DFT results

r2SCAN predicts that SrTaSbO6 (P-31c) has a bulk modulus K of 101 GPa.